Computed values

HSE06 predicts that Li4Zn2GaAsS8 (C2) has a calculated band-gap energy of 2.5 eV.
r²SCAN gives trigonal Y$_{2}$Pt$_{4}$GaAl (No. 164) an aluminum electric field gradient (V$_{zz}$) of 2.95 ×10²¹ V/m², an Al quadrupolar asymmetry parameter η$_{Q}$ of 0.00, an Al quadrupolar coupling constant C$_{Q}$ (absolute value) of 10.5 MHz and a highest NQR transition frequency for Al of 3.14 MHz.